First-principles data

compound & space group & system & functional & median speed of heat-carrying phonons along the lowest-κ direction [km s⁻¹] & median lifetime of heat-carrying phonons along the direction of lowest thermal conductivity [ps] \\
\hline
trigonal BaMnPtO6 & No. 149 & at 300 K & r2SCAN & 1.5 & 15 \\